First-principles data

## In3GaSe4 (space group I-42m)
PBEsol results
volume of the conventional unit cell (16 atoms): 408.8 Å³

## CoNiGe2 (space group Pmn2_1)
PBE results
volume of the conventional unit cell: 107.7 Å³
number of atoms in the cell: 8

## hexagonal close-packed barium
r²SCAN-L results
volume of the conventional unit cell: 128.9 Å³
number of atoms in the cell: 2

## ScGa2AlO6 (space group Cm)
MACE-MPA-0 (machine-learned potential) results
volume of the conventional unit cell: 222.4 Å³
number of formula units Z: 2

## Mg3B2N4 (space group I213)
r2SCAN results
volume of the conventional unit cell (36 atoms): 454.7 Å³
volume per atom: 12.63 Å³

## Sr2CuZnO2Se2 (space group P3m1)
r2SCAN results
volume of the conventional unit cell (8 atoms): 161.9 Å³

## Mo2CrRuN4 (space group P-3m1)
optB88-vdW results
volume of the conventional unit cell (Z = 1): 77.29 Å³

## Ca4AuSb3 (space group P2_1/m)
r2SCAN results
volume of the conventional unit cell (16 atoms): 501.6 Å³
volume per atom: 31.35 Å³

## InCuSb2 (space group Cmmm)
PBEsol results
volume of the conventional unit cell: 194.3 Å³
number of atoms in the cell: 8

## Ta2ZnC (space group R-3m)
TM results
volume of the conventional unit cell (hexagonal axes): 168.8 Å³
number of formula units Z: 3

## CdI2-type tin diselenide
PBE+D3(BJ) results
volume of the conventional unit cell: 76.41 Å³
number of atoms in the cell: 3

## Co2Ni2GeSi3 (space group Pm)
AM05 results
volume of the conventional unit cell: 95.17 Å³
number of formula units Z: 1